Computed values

Calculations on Cu2IrMg (P4/mmm) with PET-OMAD-S (machine-learned potential) yield a conventional cell volume of 52.61 Å³, a number of formula units Z of 1 and a volume per atom of 13.15 Å³.

Calculations on VW4Se10 (R3m) with r²SCAN+rVV10 yield a conventional cell volume (hexagonal axes, Z = 3) of 929.7 Å³.